Laboratory data

KCl (Fm-3m, rocksalt, isothermal, from compiled elastic constants, 298 K) was studied experimentally, and its bulk modulus equals 17 GPa.